Computed values

With r2SCAN+U, we obtain for triclinic Li6Co2O7 (P-1) a net spin moment of 0.00 μB/atom.
With r2SCAN+U+rVV10, we obtain for trigonal PaVI6 (P-31m) a net spin moment of 0.50 μB/atom.